Simulation summary

crystal  space group  system  functional  remark  result  measured
tetragonal NiTaO₄  I4₁md  -  harmonic phonons (r2SCAN, with PBEsol+U's Born charges)  -  ratio of the frequencies just above and just below the lowest phonon gap in r2SCAN (1 for a gapless spectrum) 1.02; E_ZPE (r2SCAN) 69.5 meV/atom; r2SCAN vibrational entropy at 298 K 108.6 J/(mol K); harmonic heat capacity CV at 298 K (r2SCAN) 112.2 J/(mol K)  -
monoclinic Hf₂CuAl₃  Cm  -  r2SCAN  -  E above hull 56 meV/atom; cohesive energy (E_coh) 5.01 eV/atom; DOS at the Fermi level 0.35 per eV per atom; Sommerfeld constant without mass enhancement 4.92 mJ/(mol K²); crystal density 8.25 g/cm^3; DFT+SOC formation energy -0.446 eV/atom  -
monoclinic Nb₂SnC  C2/m  -  r2SCAN  -  E above hull 53 meV/atom; cohesive energy (E_coh) 6.37 eV/atom; DOS at the Fermi level 0.48 per eV per atom; Sommerfeld constant without mass enhancement 4.56 mJ/(mol K²); crystal density 8.15 g/cm^3; DFT+SOC formation energy -0.433 eV/atom  Nb2SnC (MAX phase, P63/mmc): Sommerfeld coefficient = 3.148 mJ/(mol K²) (low-temperature heat capacity); Nb2SnC (P63/mmc): density = 8.4 g/cm³
Co2NiCu  P21/m  -3% uniaxial strain along [100]  PBEsol+DMFT  -  Sommerfeld coefficient γ 72.40 mJ/(mol K²)  -
rhombohedral Ir₃RhCo₄  R3m  -  PBEsol+DMFT  -  Sommerfeld coefficient γ 90.32 mJ/(mol K²)  -
tetragonal V₂WFe  P4/mmm  -  r2SCAN  -  E above hull 54 meV/atom; cohesive energy (E_coh) 5.54 eV/atom; DOS at the Fermi level 0.64 per eV per atom; Sommerfeld constant without mass enhancement 6.00 mJ/(mol K²); crystal density 10.44 g/cm^3; DFT+SOC formation energy -0.039 eV/atom  -
tetragonal Co₂NiGe  P4/mmm  -  PBEsol+DMFT  -  Sommerfeld coefficient γ 44.60 mJ/(mol K²)  -
tetragonal MgNiSn  P4/nmm  -  r2SCAN  -  E above hull 49 meV/atom; cohesive energy (E_coh) 3.43 eV/atom; DOS at the Fermi level 0.57 per eV per atom; Sommerfeld constant without mass enhancement 3.99 mJ/(mol K²); crystal density 6.05 g/cm^3; DFT+SOC formation energy -0.225 eV/atom  -
orthorhombic DyOsB₂  Pnma  -  r2SCAN  4f levels left out  E above hull 0.0 meV/atom; DOS at the Fermi level 0.37 per eV per atom; Sommerfeld constant without mass enhancement 3.44 mJ/(mol K²); crystal density 12.56 g/cm^3; DFT+SOC formation energy -0.648 eV/atom  -
trigonal SrMg₅P₄  P3̄m1  -  PET-OMAD-S (machine-learned potential)  -  lowest q = 0 optical phonon frequency ν_opt (minus sign if imaginary) 86.22 cm-1; isotropically averaged linear thermal expansion coefficient (TEC) at 300 K 15.82 ×10⁻⁶ K⁻¹; Grüneisen parameter at 300 K 1.522; CP(T = 300 K) 230.3 J/(mol K); S_298.15 277.1 J/(mol K)  -
BaCaIn2Sn2  P-3m1  -  r2SCAN  -  E above hull 66 meV/atom; cohesive energy (E_coh) 3.15 eV/atom; DOS at the Fermi level 0.36 per eV per atom; Sommerfeld constant without mass enhancement 5.04 mJ/(mol K²); crystal density 5.50 g/cm^3; DFT+SOC formation energy -0.583 eV/atom  -
monoclinic C₄H₈CuN₂O₆  P2₁/c  -  r2SCAN+rVV10  -  vibrational entropy S_vib at T = 50 K 38 J/(mol K); vibrational entropy S_vib at T = 100 K 105 J/(mol K); vibrational entropy S_vib at T = 200 K 223 J/(mol K); vibrational entropy S_vib at T = 298 K 311 J/(mol K); vibrational entropy S_vib at T = 600 K 517 J/(mol K); vibrational entropy S_vib at T = 1000 K 712 J/(mol K)  -
cubic Ni₄InGe₃  Im3̄m  keeping the Ni₄AlGe₃ lattice  PBEsol+DMFT  -  Sommerfeld coefficient γ 8.264 mJ/(mol K²)  -
orthorhombic Zr₂Au₃Al₅  Cmc2₁  -  r2SCAN  -  E above hull 18 meV/atom; cohesive energy (E_coh) 4.55 eV/atom; DOS at the Fermi level 0.26 per eV per atom; Sommerfeld constant without mass enhancement 6.2 mJ/(mol K²); crystal density 8.56 g/cm^3; DFT+SOC formation energy -0.623 eV/atom  -
tetragonal MgFeRhO₄  P4₁22  -  r2SCAN+U  -  Cv (T = 50 K) 11.2 J/(mol K); Cv (T = 100 K) 40.6 J/(mol K); Cv (T = 200 K) 97.3 J/(mol K); Cv (T = 298 K) 129.5 J/(mol K); Cv (T = 600 K) 161.0 J/(mol K); Cv (T = 1000 K) 169.4 J/(mol K)  -
cubic NaSbO₃  Fd3̄m  -  r2SCAN  -  vibrational entropy S_vib at T = 50 K 5.5 J/(mol K); vibrational entropy S_vib at T = 100 K 25.5 J/(mol K); vibrational entropy S_vib at T = 200 K 67.5 J/(mol K); vibrational entropy S_vib at T = 298 K 102.5 J/(mol K); vibrational entropy S_vib at T = 600 K 177.5 J/(mol K); vibrational entropy S_vib at T = 1000 K 238.0 J/(mol K)  -
trigonal NbGaN₂  P3m1  -  PBEsol+DMFT  -  Sommerfeld coefficient γ 4.440 mJ/(mol K²)  -
orthorhombic Ti₃Rh₄Si  Pmma  -  r2SCAN  -  E above hull 90 meV/atom; cohesive energy (E_coh) 5.89 eV/atom; DOS at the Fermi level 0.72 per eV per atom; Sommerfeld constant without mass enhancement 13.60 mJ/(mol K²); crystal density 8.53 g/cm^3  -
monoclinic SnMoO₂  P2/c  -  r2SCAN+U  -  E above hull 75 meV/atom; DOS at the Fermi level 0.12 per eV per atom; Sommerfeld constant without mass enhancement 1.12 mJ/(mol K²); crystal density 6.75 g/cm^3; DFT+SOC formation energy -1.493 eV/atom  -
melt-quenched amorphous bismuth niobium titanium oxide (Bi₀.₆₈Nb₀.₂Ti₀.₁₂O₁.₇₆)  -  -  r2SCAN+rVV10  a learned potential made the glass  vibrational entropy at 300 K 3.12 k_B per atom; phonon zero-point energy 57.2 meV/atom  -
monoclinic VP₂O₇  P2₁  -  r2SCAN+U  -  vibrational entropy S_vib at T = 50 K 8 J/(mol K); vibrational entropy S_vib at T = 100 K 32 J/(mol K); vibrational entropy S_vib at T = 200 K 89 J/(mol K); vibrational entropy S_vib at T = 298 K 143 J/(mol K); vibrational entropy S_vib at T = 600 K 273 J/(mol K); vibrational entropy S_vib at T = 1000 K 388 J/(mol K)  -
tetragonal WMo₂Al  P4₂/mmc  -  PBEsol+DMFT  -  Sommerfeld coefficient γ 4.340 mJ/(mol K²)  -
orthorhombic Y₂Zn₃In₃  Pmmm  -  r2SCAN  -  E above hull 92 meV/atom; cohesive energy (E_coh) 2.88 eV/atom; DOS at the Fermi level 0.42 per eV per atom; Sommerfeld constant without mass enhancement 8.00 mJ/(mol K²); crystal density 6.93 g/cm^3  -
monoclinic Mg₃Y₄Co₂  P2/m  -  PBEsol+DMFT  -  Sommerfeld coefficient γ 22.284 mJ/(mol K²)  -